Simulation summary

* MgCd3Te4 (Amm2), interstitial H: DD-RSH-CAM (+1/-1) CTL above the VBM 1.32 eV, (+1/-1) CTL below the CBM 1.07 eV
* CuZn2InSe4 (I-42m), Cr on Zn's site: r2SCAN with HSE06 band edges (+2/+1) CTL above the VBM 0.04 eV, (+2/+1) CTL below the CBM 1.39 eV, (+1/0) CTL above the VBM 0.58 eV, donor ionization energy (+1/0) 0.85 eV
* diboron trioxide-II, S atom occupying an O lattice site, crystallographic site 4a located at 0, 0.25, 0.93: r2SCAN with HSE06 band edges (-2/-3) CTL above the VBM 8.36 eV, (-2/-3) CTL below the CBM 2.28 eV, (-3/-4) CTL above the VBM 8.47 eV, (-3/-4) CTL below the CBM 2.17 eV
* BN (F-43m), Si on B's site next to a vacancy of B: hybrid DFT (HSE06) (+1/0) CTL above the VBM 1.13 eV, donor ionization energy (+1/0) 4.66 eV, acceptor ionization energy (0/-1) 2.12 eV, (0/-1) CTL below the CBM 3.67 eV, (-1/-2) CTL above the VBM 3.02 eV, (-1/-2) CTL below the CBM 2.77 eV
* BeCN2 (I-4m2), O on N's site: hybrid DFT (HSE06) (+1/-1) CTL above the VBM 2.21 eV, (+1/-1) CTL below the CBM 2.80 eV, (-1/-2) CTL above the VBM 4.60 eV, (-1/-2) CTL below the CBM 0.40 eV, (-2/-3) CTL above the VBM 4.93 eV, (-2/-3) CTL below the CBM 0.08 eV
* cubic yttrium sesquioxide, Ge atom occupying an Y lattice site neighboring a Ge atom occupying an Y lattice site: hybrid DFT (HSE06) (remark: some electrons of Ge_Y–Ge_Y(-4) may be the host's own; the host may rearrange around Ge_Y–Ge_Y(-4)) (-2/-4) CTL above the VBM 5.21 eV, (-2/-4) CTL below the CBM 0.45 eV
* amorphous SrTiO3, interstitial N, mean over sites: hybrid DFT (HSE06) (remark: this method failed its lab check; a learned potential made the glass) (0/-3) CTL above the VBM 3.14 eV, (0/-3) CTL below the CBM 1.67 eV, (+1/-3) CTL above the VBM 2.96 eV, (+1/-3) CTL below the CBM 1.85 eV
* Bi2Sr2O5 (P21/m), Bi monovacancy, at (0.62, 0.25, 0.04) on a 2e lattice site: hybrid DFT (HSE06) (-1/-3) CTL above the VBM 2.98 eV, (-1/-3) CTL below the CBM 0.23 eV
* calcium zinc oxysulfide (P63mc), antisite S on the O sublattice: r2SCAN with HSE06 band edges (+1/0) CTL above the VBM 0.30 eV, donor ionization energy (+1/0) 3.74 eV
* amorphous Al2O3, S on O's site, mean over sites: DFT (r2SCAN) (remark: the same calculation in HSE06 failed its lab check; a learned potential made the glass) (+2/+1) CTL above the VBM 0.94 eV, (+1/0) CTL above the VBM 0.57 eV, acceptor ionization energy (0/-1) 4.54 eV, (+2/0) CTL above the VBM 0.76 eV
* NbCu2KSe4 (Ama2), N atom occupying a Se lattice site, at (0.25, 0.5, 0.5) on the 4b Wyckoff position: hybrid DFT (HSE06) (+1/0) CTL above the VBM 0.00 eV, donor ionization energy (+1/0) 2.21 eV, acceptor ionization energy (0/-1) 0.54 eV, (0/-1) CTL below the CBM 1.67 eV
* monoclinic HfO2 (P21/c), La on Hf's site: hybrid DFT (HSE06) acceptor ionization energy (0/-1) 0.74 eV, (0/-1) CTL below the CBM 4.95 eV
* ordered MgTe0.5S0.5 (P3m1), F atom occupying a Te lattice site: DD-RSH-CAM (+1/-1) CTL above the VBM 2.63 eV, (+1/-1) CTL below the CBM 0.46 eV
* Ba3NF3 (P21/m), C atom occupying a N lattice site: hybrid DFT (HSE06) (+1/0) CTL above the VBM 0.96 eV, donor ionization energy (+1/0) 1.32 eV, acceptor ionization energy (0/-1) 1.69 eV, (0/-1) CTL below the CBM 0.58 eV
* Hf2N2S (Immm), Dy atom occupying a Hf lattice site: hybrid DFT (HSE06) (remark: 4f levels left out) acceptor ionization energy (0/-1) 0.01 eV, (0/-1) CTL below the CBM 3.19 eV
* ZnLaPO (P4/nmm), Al atom occupying a Zn lattice site: hybrid DFT (HSE06) (remark: further charges may be stable) (+1/0) CTL above the VBM 1.43 eV, donor ionization energy (+1/0) 0.00 eV
* Sb2Te2S (R-3m), F atom occupying a Te lattice site: r2SCAN+rVV10 with HSE06 band edges (+1/0) CTL above the VBM 0.46 eV, donor ionization energy (+1/0) 0.00 eV
* AlInCu2Se4 (I-4), antisite Cu on the In sublattice: r2SCAN with HSE06 band edges (remark: further charges may be stable) (-1/-2) CTL above the VBM 1.33 eV, (-1/-2) CTL below the CBM 0.14 eV
* chalcopyrite BeSiAs2, Si monovacancy: r2SCAN with HSE06 band edges (remark: further charges may be stable) (+2/+1) CTL above the VBM 0.04 eV, (+2/+1) CTL below the CBM 1.62 eV, (+1/0) CTL above the VBM 0.47 eV, donor ionization energy (+1/0) 1.19 eV, (0/-2) CTL above the VBM 1.26 eV, (0/-2) CTL below the CBM 0.40 eV
* Ca2PtSnO6 (P21/c), interstitial O: r2SCAN with HSE06 band edges (remark: further charges may be stable) acceptor ionization energy (0/-1) 2.73 eV, (0/-1) CTL below the CBM 0.03 eV
* IrRhHf2As2 (Pm), Se atom occupying an As lattice site, at (0.12, 0.5, 0.88) on the 1b Wyckoff position: hybrid DFT (HSE06) (+1/0) CTL above the VBM 0.56 eV, donor ionization energy (+1/0) 0.00 eV
* BiBaBS4 (C2/m), antisite S on the B sublattice: r2SCAN with HSE06 band edges (+1/-1) CTL above the VBM 1.40 eV, (+1/-1) CTL below the CBM 1.39 eV
* ordered Hg0.25Cd0.75S (P-43m), N atom occupying a S lattice site: hybrid DFT (HSE06) (remark: further charges may be stable) (+3/+2) CTL above the VBM 0.23 eV, (+3/+2) CTL below the CBM 1.44 eV, (+2/-1) CTL above the VBM 0.61 eV, (+2/-1) CTL below the CBM 1.05 eV
* ScSiSe3 (R-3), Cl atom occupying a Se lattice site: DD-RSH-CAM (+1/-1) CTL above the VBM 2.09 eV, (+1/-1) CTL below the CBM 0.28 eV